* MgCd3Te4 [P3m1]: DFT (LDA) volume of the unit cell 265.0 Å³, number of formula units Z 1
* SnSi4C5 [I-4m2]: PET-OMAD-S (machine-learned potential) volume of the unit cell (20 atoms) 226.6 Å³
* Ca3AsN [Pm-3m]: DFT-PBE volume of the unit cell (Z = 1) 108.0 Å³
* AlB5As6 [Pm]: GFN1-xTB (tight binding) volume of the unit cell 172.6 Å³, number of formula units Z 1, volume per atom 14.39 Å³
* cubic Laves phase SmRh2: AM05 volume of the unit cell 420.2 Å³, number of atoms in the cell 24
* K3OBr [P4/mbm]: r2SCAN+rVV10 volume of the unit cell (10 atoms) 272.9 Å³
* Zr3IrN [Cmcm]: DFT-r2SCAN volume of the unit cell (Z = 4) 338.8 Å³
* LiHfPtIn [F-43m]: DFT-PBE volume of the unit cell (16 atoms) 276.5 Å³